Simulation summary

HSE06 hybrid DFT run on Nb10Mo in #12 finished: cell volume = 386.8 Å³, number of formula units Z = 2, volume per atom = 17.58 Å³
PET-OMat-S (machine-learned potential) run on BaAgAl in #129 finished: cell volume (Z = 2) = 180.1 Å³
PET-OMAD-S (machine-learned potential) run on ordered Hf0.5Ti0.5O2 in #115 finished: cell volume (6 atoms) = 61.69 Å³, volume per atom = 10.28 Å³
SevenNet-0 (machine-learned potential) run on CuTl5 in #123 finished: cell volume = 164.7 Å³, number of atoms in the cell = 6, volume per atom = 27.45 Å³
r2SCAN meta-GGA run on ordered Hf0.5Zr0.5 in #187 finished: cell volume (2 atoms) = 45.87 Å³
DFT (PBEsol) run on CoPtCu3 in Cm finished: cell volume (10 atoms) = 121.7 Å³
r2SCAN meta-GGA run on NiAu4Cu in #123 finished: cell volume = 92.03 Å³, number of atoms in the cell = 6, volume per atom = 15.34 Å³
PBE+U run on TmLi2In in #225 (remark: doubtful: the cell isn't fully relaxed) finished: cell volume = 360.8 Å³, number of atoms in the cell = 16
HSEsol run on LiZnP in #216 finished: cell volume (Z = 4) = 183.1 Å³
MACE-MPA-0 (machine-learned potential) run on MnGa4 in #229 finished: cell volume (Z = 2) = 179.0 Å³, volume per atom = 17.90 Å³
HSE06+D3(BJ) run on Mo2ZrVSe8 in #25 finished: cell volume = 237.9 Å³, number of formula units Z = 1
PET-OMat-S+D3(BJ) (machine-learned potential) run on Na2ScSbS4 in #10 finished: cell volume (Z = 1) = 166.2 Å³
r2SCAN+rVV10 run on TlIr2Te2Cl3 in #63 finished: cell volume (32 atoms) = 789.4 Å³, volume per atom = 24.67 Å³
MACE-MPA-0+D3(BJ) (machine-learned potential) run on orthorhombic LaLuO3 finished: cell volume (20 atoms) = 286.8 Å³, volume per atom = 14.34 Å³
r2SCAN meta-GGA run on Lu(BF4)F2 in #29 finished: cell volume = 414.7 Å³, number of formula units Z = 4
DFT-LDA run on WNbRuCu in #10 finished: cell volume (4 atoms) = 57.07 Å³
AM05 run on CsDyCdSe3 in #63 finished: cell volume = 755.5 Å³, number of atoms in the cell = 24
r2SCAN+rVV10 run on Rb2SnO2S in #63 finished: cell volume = 528.5 Å³, number of formula units Z = 4
mBEEF run on CdLaPt2Al2 in #164 finished: cell volume (Z = 1) = 117.7 Å³
DFT (PBEsol) run on FeAsO4 in #5 finished: cell volume = 219.4 Å³, number of atoms in the cell = 12
DFT (PBE) run on LiBa2InO4 in Fddd finished: cell volume (Z = 8) = 1139 Å³, volume per atom = 17.79 Å³
DFT (PBEsol) run on HfTaTi2O8 in #65 finished: cell volume (24 atoms) = 271.9 Å³
r2SCAN meta-GGA run on Sc4GeTe3 in #13 finished: cell volume = 393.1 Å³, number of formula units Z = 2
HISS run on PdCuIn2 in #187 finished: cell volume (Z = 1) = 72.72 Å³